Calculated properties

* MnYCsBr6 in P312: r²SCAN+U+rVV10 energy above hull 43 meV/atom, density 3.61 g/cm³
* CaSn2O5 in P-1: r²SCAN energy above hull 68 meV/atom, cohesive energy 5.05 eV/atom, density 5.66 g/cm³, formation energy with spin-orbit coupling -2.189 eV/atom
* Rb2PO3 in C2/m: r²SCAN energy above hull 39 meV/atom, cohesive energy 4.50 eV/atom, density 3.45 g/cm³
* CuSrSbSe3 in P21/m: r²SCAN+rVV10 energy above hull 49 meV/atom, cohesive energy 3.74 eV/atom, density 5.58 g/cm³, formation energy with spin-orbit coupling -0.908 eV/atom
* HgK2F4 in Fdd2: r²SCAN energy above hull 27 meV/atom, cohesive energy 3.19 eV/atom, density 5.31 g/cm³, formation energy with spin-orbit coupling -2.375 eV/atom
* CuYSrSe3 in P21/m: r²SCAN+rVV10 energy above hull 21 meV/atom, cohesive energy 4.88 eV/atom, density 5.27 g/cm³
* HgS (mercury(II) sulfide) in I-43m: r²SCAN+rVV10 energy above hull 194 meV/atom, cohesive energy 1.96 eV/atom, density 5.94 g/cm³, formation energy with spin-orbit coupling -0.056 eV/atom [lab value: HgS (phase not stated): cohesive energy 391 kJ/mol (heats of formation), formation enthalpy -58.16 kJ/mol, or -0.3014 eV/atom (298 K); HgS (trigonal, red, P3121): density 8.1 g/cm³ (293 K)]
* Na2CaZrO4 in P2/m: r²SCAN energy above hull 33 meV/atom, cohesive energy 5.54 eV/atom, density 3.88 g/cm³
* InCaKCl6 in P-31c: r²SCAN+rVV10 energy above hull 9 meV/atom, cohesive energy 3.62 eV/atom, density 2.55 g/cm³
* AcSbOSe2 in P4/nmm: r²SCAN+rVV10 energy above hull 0.0 meV/atom, cohesive energy 4.83 eV/atom, density 6.92 g/cm³, formation energy with spin-orbit coupling -1.852 eV/atom
* Cs8Au3Cl4 in C2/m: r²SCAN+rVV10 energy above hull 81 meV/atom, cohesive energy 2.83 eV/atom, density 4.27 g/cm³, formation energy with spin-orbit coupling -1.277 eV/atom
* NbCoSr3O7 in I41cd: r²SCAN+U energy above hull 32 meV/atom, density 5.40 g/cm³
* IrTlCsF6 in P312: r²SCAN energy above hull 59 meV/atom, cohesive energy 3.80 eV/atom, density 5.17 g/cm³, formation energy with spin-orbit coupling -2.121 eV/atom
* InRb3P2 in P-1: r²SCAN+rVV10 energy above hull 5 meV/atom, cohesive energy 2.54 eV/atom, density 3.50 g/cm³
* ordered Sc0.5Al0.5N in Pmc21: r²SCAN energy above hull 197 meV/atom, cohesive energy 6.01 eV/atom, density 3.42 g/cm³
* BaNiP2O7 (barium nickel diphosphate) in P-1: r²SCAN+U energy above hull 0.0 meV/atom, density 4.30 g/cm³